First-principles data

r2SCAN+rVV10 with HSE06 band edges gives RbF(100)/CaZrO3(010) a valence offset (film less substrate) of -2.75 eV and a conduction offset (film less substrate) of -0.639 eV. r2SCAN+rVV10 with dielectric-dependent hybrid r2SCAN band edges predicts that GaAs(110)/SiGe(110) (remark: not checked against measurements) has a valence offset (film less substrate) of -0.35 eV and a conduction offset (film less substrate) of -0.02 eV. r2SCAN+rVV10 with HSE06 band edges gives HfSe2(0001)/trigonal La2O3(0001) a valence offset (film less substrate) of 0.0205 eV and a conduction offset (film less substrate) of -4.25 eV. r2SCAN+rVV10 with HSE06 band edges gives NaBr(100)/CdZnTe2(001) [zincblende (100)] a valence offset (film less substrate) of -2.81 eV and a conduction offset (film less substrate) of 1.00 eV. r2SCAN+rVV10 with dielectric-dependent hybrid r2SCAN band edges predicts that MgSiAs2(001)/CdSnP2(100) (remark: not checked against measurements) has a valence offset (film less substrate) of -0.07 eV and a conduction offset (film less substrate) of 0.62 eV. r2SCAN+rVV10 with HSE06 band edges gives AlP(100)/ZnAs2(100) a valence offset (film less substrate) of -0.89 eV and a conduction offset (film less substrate) of 0.50 eV. r2SCAN+rVV10 with HSE06 band edges predicts that I41/amd TbPO4(110) on R-3 CaSnF6(11-20) (remark: 4f levels left out) has a valence offset (film less substrate) of 2.75 eV and a conduction offset (film less substrate) of 2.69 eV. r2SCAN+rVV10 with HSE06 band edges predicts that Bi2O2Te(112)/BAs(111)B has a valence offset (film less substrate) of -0.778 eV and a conduction offset (film less substrate) of -2.33 eV. r2SCAN+rVV10 with HSE06 band edges predicts that PbSe(100)/KCl(100) has a valence offset (film less substrate) of 3.38 eV and a conduction offset (film less substrate) of -2.90 eV. r2SCAN+rVV10 with HSE06 band edges predicts that I4/mmm Pr2O2Te(103) on F-43m InP(110) (remark: 4f levels left out) has a valence offset (film less substrate) of 0.260 eV and a conduction offset (film less substrate) of 1.12 eV. r2SCAN+rVV10 with HSE06 band edges gives MgSiAs2(001)/cubic CdS(100), fit 2 (remark: not checked against measurements) a valence offset (film less substrate) of 0.91 eV and a conduction offset (film less substrate) of 0.56 eV. r2SCAN+rVV10 with HSE06 band edges predicts that R-3c Al2O3(0001) on P63/mmc WS2(0001) has a valence offset (film less substrate) of -1.88 eV and a conduction offset (film less substrate) of 4.81 eV. r2SCAN+rVV10 with HSE06 band edges predicts that Ge2Sb2Te5(0001)/KCuO2(010) has a valence offset (film less substrate) of 0.883 eV and a conduction offset (film less substrate) of -1.73 eV. r2SCAN+rVV10 with HSE06 band edges gives P-3m1 MgO2H2(0001) on R-3c Al2O3(0001) a valence offset (film less substrate) of -1.83 eV and a conduction offset (film less substrate) of -3.48 eV. r2SCAN+rVV10 with HSE06 band edges predicts that NaInSe2(10-14)/Cu2CdSnTe4(101) has a valence offset (film less substrate) of -0.935 eV and a conduction offset (film less substrate) of 0.334 eV. r2SCAN+rVV10 with HSE06 band edges predicts that hexagonal CdS(10-10)/InSe(0001) [P-6m2] has a valence offset (film less substrate) of -0.439 eV and a conduction offset (film less substrate) of 0.651 eV. r2SCAN+rVV10 with HSE06 band edges gives cubic ZrO2(111)/In4Sn3O12(01-1) a valence offset (film less substrate) of 0.36 eV and a conduction offset (film less substrate) of 2.57 eV. r2SCAN+rVV10 with HSE06 band edges gives Cu3TaS4(100)/BaO(100) a valence offset (film less substrate) of -0.496 eV and a conduction offset (film less substrate) of -0.876 eV. r2SCAN+rVV10 with HSE06 band edges predicts that BaMoO4(112)/TlBiS2(0001) has a valence offset (film less substrate) of -3.86 eV. r2SCAN+rVV10 with HSE06 band edges predicts that LiO(0001)/ZnSnP2(101) has a valence offset (film less substrate) of -0.16 eV and a conduction offset (film less substrate) of 2.49 eV. r2SCAN+rVV10 with HSE06 band edges gives cubic GeTe(100)/SnSe(010) [Cmcm] a valence offset (film less substrate) of 0.49 eV and a conduction offset (film less substrate) of 0.28 eV. r2SCAN+rVV10 with HSE06 band edges predicts that Mg2GeO4(110)/NaCl(100) has a valence offset (film less substrate) of 0.23 eV and a conduction offset (film less substrate) of -1.20 eV. r2SCAN+rVV10 with HSE06 band edges gives CaIr2P2(0001)/Si(111) a valence offset (film less substrate) of 0.425 eV and a conduction offset (film less substrate) of -0.0193 eV. r2SCAN+rVV10 with HSE06 band edges predicts that KNbO3(010)/SrTiO3(100), fit 3 has a valence offset (film less substrate) of -1.28 eV and a conduction offset (film less substrate) of -1.32 eV. r2SCAN+rVV10 with HSE06 band edges gives CdZnTe2(100) [zincblende (110)]/Zn2V2O7(021) a valence offset (film less substrate) of 2.81 eV and a conduction offset (film less substrate) of 0.89 eV. r2SCAN+rVV10 with HSE06 band edges gives TiO2(100) [P4_2/mnm]/CaMg2N2(0001) a valence offset (film less substrate) of -2.75 eV and a conduction offset (film less substrate) of -2.68 eV. r2SCAN+rVV10 with HSE06 band edges gives SrTiO3(110)/monoclinic Al2O3(100) a valence offset (film less substrate) of -0.40 eV and a conduction offset (film less substrate) of -3.70 eV. r2SCAN+rVV10 with HSE06 band edges predicts that MgF2(100)/InGaP2(001) [zincblende (100)] has a valence offset (film less substrate) of -6.90 eV and a conduction offset (film less substrate) of 0.953 eV. r2SCAN+rVV10 with HSE06 band edges predicts that CuInS2(110)/SnO(001) has a valence offset (film less substrate) of -0.440 eV and a conduction offset (film less substrate) of 0.506 eV. r2SCAN+rVV10 with HSE06 band edges predicts that Fm-3m NaF(100) on I-42d CuInSe2(110) has a valence offset (film less substrate) of -4.43 eV and a conduction offset (film less substrate) of 3.67 eV. r2SCAN+rVV10 with HSE06 band edges gives Fm-3m MgO(100) on Fm-3m BaO(100) a valence offset (film less substrate) of -1.10 eV and a conduction offset (film less substrate) of 2.37 eV. HSE06 hybrid DFT predicts that cubic CdS(110)/InAs(110) has a valence offset (film less substrate) of -1.35 eV.